First-principles data

With r2SCAN with HSE06 band edges, we obtain for monoclinic AgPO3 in P21/c, monoclinic (remark: only lower bounds) a p-type Fermi-level pinning energy relative to the valence band maximum of 0.14 eV and an n-type doping limit below the CBM of 1.57 eV.
With PET-OMAD-S (machine-learned potential), we obtain for hexagonal YSiGe in P6/mmm, hexagonal (m/n superlattice, m = 1, n = 1) an elastic constant C11 of 104.2 GPa, an elastic constant C12 of 114.1 GPa, an elastic constant C13 of 36.26 GPa, an elastic constant C33 of 132.1 GPa and an elastic constant C44 of 32.14 GPa.
Calculations on a selenium-on-phosphorus antisite in rhombohedral CdIn4P4Se in R3m, rhombohedral (3a site, fractional coordinates 0, 0, 0.05, growth limit where the defect forms most readily) with r2SCAN+rVV10 with HSE06 band edges (remark: further charges may be stable) yield a ΔHf (EF = E_VBM + Eg/2) of -0.41 eV.
With r2SCAN and r2SCAN+rVV10, we obtain for cubic Tl3TaS4 in I-43m, cubic (remark: signs depend on the cell's orientation) an ionic part of the EO coefficient r41 of 1.01 pm/V.
With r2SCAN shifted to the HSE06 gap, we obtain for monoclinic GaTaO4 in C2/m, monoclinic a refractive index at 589 nm for light polarized at 9° to a of 1.94, a n (E ∥ b, λ = 589 nm) of 1.97 and a 589 nm index of refraction with vibration direction nearly normal to (001) of 2.01.
With r2SCAN with HSE06 band edges, we obtain for Mg on Cu's site in Cu2MgTiS4 in I-42m (remark: further charges may be stable) a zero-phonon line energy E_ZPL for capture of a hole by the defect with charge 0 of 1.68 eV, a lattice reorganization energy λ (h⁺ capture, initial q = 0) of 0.06 eV, an emission peak energy for radiative hole capture in charge state 0 of 1.62 eV and a spectral width of the emission at room temperature (h⁺ capture, initial q = 0) of 0.13 eV.
With G0W0+BSE, we obtain for orthorhombic BiF3 in Cmcm, orthorhombic an optical reflectance for 589 nm light of 10.02 % and a real refractive index (589 nm) of 1.926. Measurements on BiF3 (phase not stated) find a refractive index of 1.74 (at 589 nm).
Calculations on orthorhombic Y2Co3Ga5 in Ibam, orthorhombic with r²SCAN yield a ΔEf of -0.46 eV per atom.
Calculations on cubic Ca2AgSb in Fm-3m, cubic with r2SCAN+rVV10 yield a bulk modulus of 45 GPa.
With HSE06, we obtain for nickel on the copper site in tetragonal Co2CuAl3 in P4/mmm, tetragonal (on 1 of 4 sublattice sites) a density of states within about 0.4 eV of the Fermi energy of 0.227 states/eV per atom.
With r²SCAN, we obtain for TmPt3 in Pm-3m a 11 component of the elastic stiffness tensor in Voigt notation of 285 GPa, a 12 component of the elastic stiffness tensor in Voigt notation of 156 GPa and a 44 component of the elastic stiffness tensor in Voigt notation of 101 GPa.
Calculations on trigonal Hg4SSeTe2 in P3m1, trigonal with PBEsol yield a Voigt–Reuss–Hill shear modulus of 13.45 GPa, a Hill Young's modulus EH of 36.80 GPa, an elastic constant C11 of 65.21 GPa, an elastic constant C12 of 39.98 GPa, an elastic constant C13 of 33.19 GPa and an elastic constant C33 of 75.69 GPa.
Calculations on monoclinic AgAu6Zn2 in C2/m, monoclinic with r²SCAN yield an average interband contribution to Im(ε) in the 800–2500 nm range of 29.
With SevenNet-0 (machine-learned potential), we obtain for Ta5Pt in C2/m (+0.75% biaxial strain in the (100) plane) an E_strain of 0.754 meV per atom and an average of the two in-plane principal stresses (tension taken as positive) of 0.912 GPa.
Calculations on Hf6TeSe3 in Amm2 with rVV10 yield a volume of 23.1 Å^3/atom.
Calculations on monoclinic ordered Ga0.75Al0.25N in Cm, monoclinic with r²SCAN (remark: signs depend on the cell's orientation) yield a r11 of 0.51 pm/V, a r51 of 0.49 pm/V, a r21 of -0.40 pm/V, a r13 of 0.36 pm/V and a r62 of -0.22 pm/V.
With r²SCAN, we obtain for cubic La12Co6Sn in Im-3, cubic a theoretical density of 6.70 g/cm³, a decomposition energy ΔEd (compound minus competing phases) of 59 meV per atom, a cohesive energy (E_coh) of 4.26 eV per atom and a total density of states (TDOS) at EF of 0.63 per eV per atom.
Calculations on orthorhombic Cs12MnIr3F28 in Immm, orthorhombic with r²SCAN yield a ΔEf of -2.64 eV per atom.
Calculations on rhombohedral Sc2Fe3Co in R-3m, rhombohedral with r²SCAN yield an intensity reflection coefficient at 450 nm of 51 %, an intensity reflection coefficient at 550 nm of 57 %, an intensity reflection coefficient at 633 nm of 62 % and an intensity reflection coefficient at 650 nm of 63 %.
Calculations on rhombohedral NiTeF6 in R-3, rhombohedral with r2SCAN+U yield an electron occupation of the 3d subshell per nickel atom of 8.1, a band center ε_3d − E_VBM of occupied Ni states of -2.59 eV, an electron occupation of the 5s subshell per tellurium atom of 1.8, a band center ε_5s − E_VBM of occupied Te states of -8.07 eV, an electron occupation of the 5p subshell per tellurium atom of 1.3 and a band center ε_5p − E_VBM of occupied Te states of -6.37 eV.
Calculations on orthorhombic BaPd2Zn in Pmmn, orthorhombic with r²SCAN yield an intensity reflection coefficient at 450 nm of 41 %, an intensity reflection coefficient at 550 nm of 48 %, an intensity reflection coefficient at 633 nm of 53 % and an intensity reflection coefficient at 650 nm of 54 %.
Calculations on cubic Ni2GeS4 in Fd-3m, cubic with r2SCAN+rVV10 yield a theoretical density of 4.47 g/cm³, a cohesive energy (E_coh) of 4.20 eV per atom and a total density of states (TDOS) at EF of 0.01 per eV per atom.
With r²SCAN, we obtain for monoclinic BaGa2O4 in C2, monoclinic a 44 component of the elastic stiffness tensor in Voigt notation of 4.5 GPa, a 55 component of the elastic stiffness tensor in Voigt notation of 29.0 GPa, a 66 component of the elastic stiffness tensor in Voigt notation of 6.7 GPa, a 15 component of the elastic stiffness tensor in Voigt notation of 7.5 GPa, a 25 component of the elastic stiffness tensor in Voigt notation of -0.7 GPa and a 35 component of the elastic stiffness tensor in Voigt notation of 7.3 GPa.
Calculations on tetragonal LaMgIrSi2 in I-4m2, tetragonal with HSE06 yield a computed bandgap of 0.00 eV.
With HSEsol, we obtain for tetragonal MoB in I41/amd, tetragonal a computed bandgap of 0.00 eV. In the lab, it shows a band gap of 0 eV (α, metallic, no gap).
With PBEsol+DMFT, we obtain for NbSnS2Se2 in P-3m1 a maximum long-time d-shell magnetic moment in the paramagnetic phase of 0.209 μ_B, a maximum short-time (τ = 0) d-shell moment of 1.716 μ_B and a QP mass enhancement of 1.155.
Calculations on holes in α-BaZn2As2 in Pnma with r2SCAN+SOC (remark: The undoped crystal's own electrons and holes change the coefficient by 10 μV/K or more up to 10¹⁸ per cm³ at 600 K and up to 10¹⁹ at 900 K, and the second set's often at heavier doping and lower temperature too. Those values, of which some even have their sign reversed, hang on the gap, and on giving electrons and holes the same relaxation time. r2SCAN usually makes a gap too narrow. HSE06 gives these bands a gap of 0.72 eV) yield a Seebeck coefficient (1e+19 cm⁻³ doping, 900 K) of 308 μV K⁻¹, a Seebeck coefficient (1e+20 cm⁻³ doping, 900 K) of 220 μV K⁻¹ and a Seebeck coefficient (1e+21 cm⁻³ doping, 900 K) of 82 μV K⁻¹.
Calculations on Pnma MoGe2(101) on Pm-3m YZn(100) with r2SCAN+rVV10 yield an ideal work of separation of 3.11 J/m², a minimum atom–atom distance between film and substrate of 2.86 Å and a work function of the film minus that of the substrate of 1.46 eV.
Calculations on trigonal La2O2(CN2) in P-3m1, trigonal with r2SCAN+SOC yield a valence-band spin splitting Δv of 0.00 meV, a valence-band spin-splitting strength αv of 0.00 eV Å, a conduction-band spin splitting of 0.00 meV and a spin-splitting coefficient αCB of 0.00 eV Å.
Calculations on rhombohedral Ca2LaAg9 in R-3m, rhombohedral with r²SCAN yield an elastic shear modulus of 21.6 GPa, a Young modulus of 59.0 GPa, a Poisson's ratio of 0.36, a theoretical density of 7.66 g/cm³, a bulk modulus under hydrostatic loading of 71.5 GPa and a universal anisotropy factor AU of 0.30.
Calculations on orthorhombic TaW2MoB4 in Pmm2, orthorhombic with r²SCAN yield an average Bader volume of Ta of 11.8 Å³, an average Bader volume of W of 13.4 Å³, an average Bader volume of Mo of 12.4 Å³ and an average Bader volume of B of 8.3 Å³.
Calculations on hexagonal La6RhBi2 in P-62m, hexagonal with r2SCAN+rVV10 yield a volume of 31.9 Å^3/atom.